First-principles data

r²SCAN and r²SCAN+rVV10 predicts that BiGaTe [Cm, No. 8] has an optical dielectric constant of 9.79, an ionic contribution to the dielectric constant of 1.62, an optical refractive index of 3.13, a linear birefringence of 0.468, an optical reflectivity at photon energies below E_g of 0.266 and an α_el of 18.6 Å³ per formula unit.
r²SCAN+rVV10 predicts that K3Bi3NpSe8 [R-3m, No. 166] has an electron DOS mass m_de of 6.7 m_0, a N_c at room temperature of 4.4e+20 per cm³, a CB1–CB2 separation within the CBM spin channel of 0.00 eV, an effective mass (holes) of 1.5 m_0, a valence-band density-of-states effective mass of 3.1 m_0 and an effective density of states in the valence band at room temperature of 1.4e+20 per cm³.
Experimentally, CoF3 (R-3c) has a Néel temperature of 460 K (Mössbauer spectroscopy). HSE06 fit to orders, Monte Carlo predicts that cobalt(III) fluoride (CoF3) [C2/m, No. 12] (transition: Néel) has a Néel temperature T_N from a fit to HSE06 energies of magnetic orderings of 386 K.
r2SCAN predicts that a (010) slab of Mg2CdTe3 [Cc, No. 9] has a γ_surf of 0.33 J/m².
PBEsol gives ScGeTaO6 [P4_2nm, No. 102] a calculated E_g (direct) of 2.283 eV.
r2SCAN predicts that a (110) slab of tetragonal TiSnO3 (outermost layer half a layer of O, subsurface TiSnO) has an outward relaxation of surface O atoms relative to the slab center of -0.12 Å.
r2SCAN gives Cu2SiO3 [Cmc21] a bulk modulus of 67 GPa.
r2SCAN gives YSGG (yttrium scandium gallium garnet) a mean atomic volume of 12.2 Å^3/atom.
r²SCAN+rVV10 predicts that CaZnAsCl [R-3m, No. 166] has an energy separation between the two highest valence bands of 0.00 eV.
r²SCAN+rVV10 predicts that C12H19N3O5 [C2, No. 5] has an energy above the convex hull of 173 meV per atom, a cohesive energy of 4.60 eV/atom and a calculated density of 1.45 g/cc.
r2SCAN gives Sc5O6 [C2/m] a mean atomic volume of 11.6 Å^3/atom.
r2SCAN predicts that Sr3CaN2F2 [R-3m, No. 166] has a ⟨ε_∞⟩ of 4.207 and a directionally averaged long-wavelength refractive index of 2.051.
r2SCAN gives Sc3MgC [C2/m, No. 12] an average QTAIM atomic volume of Sc of 16.8 Å^3, an average QTAIM atomic volume of Mg of 30.4 Å^3 and an average QTAIM atomic volume of C of 19.8 Å^3.
r2SCAN gives BaMoAgP3 [P2_1/m, No. 11] a mean atomic volume of 24.8 Å^3/atom.
r2SCAN predicts that α-elemental tin [Fd-3m, No. 227] (at 300 K) has a cubic anharmonic force as a percentage of the harmonic force at classical thermal displacements of 18, a four-phonon share of heat-carrying phonon scattering in per cent of 19 and a percent of lattice heat conduction due to interband phonon tunneling of 1.
r²SCAN+rVV10 predicts that La4GeTeS2 [P2/m] has an electric field gradient V_zz at Ge of -0.82 ×10²¹ V/m², an asymmetry parameter of the electric field gradient at Ge of 0.97, a Ge quadrupolar coupling magnitude of 3.88 MHz, a highest ν_NQR(Ge) of 0.594 MHz, an electric field gradient V_zz at Te of -3.36 ×10²¹ V/m² and an asymmetry parameter of the electric field gradient at Te of 0.88.